Al8Zr3Y in R3m / DFT (r2SCAN) / formation energy -0.6 eV per atom
Pd4NiV in C2/m / DFT (r2SCAN) / N_3d(EF) of V in states/(eV·V atom) 1.48 / N_3d(EF) of Ni in states/(eV·Ni atom) 1.29 / N_4d(EF) of Pd in states/(eV·Pd atom) 0.44
Bi4PtPd in P2_1/c / r2SCAN+rVV10 / Bader volume averaged over Pd sites 20.9 Å^3 / Bader volume averaged over Pt sites 24.0 Å^3 / Bader volume averaged over Bi sites 27.0 Å^3
ScZrN2 in P42/mmc / DFT (r2SCAN) / B0 241 GPa
ReLa3O8 in Cmcm / r2SCAN + spin-orbit coupling / valence-band spin splitting 0.00 meV / valence-band linear Rashba/Dresselhaus spin-splitting coefficient 0.00 eV Å / spin-orbit-induced spin splitting in the conduction band 0.00 meV / k-linear conduction-band spin-splitting coefficient 0.00 eV Å
MgRh2Al2 in P4/mbm / DFT (r2SCAN) / width of the hyperbolic region 0.00 eV / ⟨ε2^inter⟩ (800–2500 nm) 26
Pt2YSc in P4/mmm / HSEsol+SOC / computed band gap Eg 0.0 eV
Al5Mg12Ba2 in R-3m / DFT (r2SCAN) / average partial charge on barium by Bader partitioning 1.01 e / average partial charge on magnesium by Bader partitioning 1.02 e / average partial charge on aluminum by Bader partitioning -2.86 e